Formula & Space group & Functional & Result \\
\hline
Sc5C3N & P63mc, no. 186 & PET-MAD-S 1.6+D3(BJ) (machine-learned potential) & unit cell volume (Z = 2) 276.8 Å³ \\
Al & P-62m, no. 189 & PET-OMAD-S (machine-learned potential) & unit cell volume 148.3 Å³; number of atoms in the cell 9 \\
SrAcGaO4 & I4mm, no. 107 & MACE-MPA-0 (machine-learned potential) & cell volume 199.0 Å³; number of formula units Z 2 \\
BaSrTe2O6 & R-3, no. 148 & r²SCAN+D4 & volume of the conventional unit cell (hexagonal axes) 576.7 Å³; number of formula units Z 3 \\
Zr3SiC & Cmcm, no. 63 & r²SCAN & unit cell volume (20 atoms) 345.2 Å³ \\
IrV3O8 & C2/m, no. 12 & PBEsol & unit cell volume (24 atoms) 235.5 Å³ \\
Ag3Al & P63/mmc, no. 194 & r²SCAN & unit-cell volume (Z = 2) 133.2 Å³; volume per atom 16.65 Å³ \\
La2PdCuO6 & R-3, no. 148 & MACE-MPA-0 (machine-learned potential) & cell volume (hexagonal axes) 375.4 Å³; number of formula units Z 3 \\
Cs4Sn2S5 & Cm, no. 8 & r²SCAN & unit-cell volume (22 atoms) 869.4 Å³; volume per atom 39.52 Å³ \\
Y4SnN2S & P-6m2, no. 187 & r²SCAN+SOC & cell volume V (8 atoms) 154.8 Å³ \\
In2AlN3 & R3, no. 146 & PET-OMat-S+D3(BJ) (machine-learned potential) & unit cell volume (hexagonal axes) 495.9 Å³; number of formula units Z 6; volume per atom 13.77 Å³ \\
Cs2PdTeO5 & Pm, no. 6 & PBE & cell volume V (9 atoms) 223.5 Å³ \\